tetragonal La1 Ni1 Pd1 Sn2 (space group P4/nmm) by r2SCAN → (ρλ)_max (worst transport axis) 18.7 ×10⁻¹⁶ Ω m²
V12FePt3 (space group Pmmm) by r2SCAN → highest spin moment in any atom-centred sphere 1.93 μ_B
Ag2ScF5 (space group Pnma) by HSE06 → theoretical direct gap Eg^dir 3.82 eV, theoretical fundamental gap including spin–orbit effects 3.71 eV, theoretical smallest same-k valence-to-conduction gap with SOC 3.71 eV
monoclinic Al1 O9 V3 (space group C2/c), Tb replacing vanadium, 8f site, fractional coordinates 0.12, 0.1, 0.18 by HSE06 (remark: 4f levels left out) → (+/2+) defect level above the top of the valence band 1.22 eV, (+/2+) defect level below the bottom of the conduction band 2.68 eV, (2-/-) defect level above the top of the valence band 2.47 eV, (2-/-) defect level below the bottom of the conduction band 1.42 eV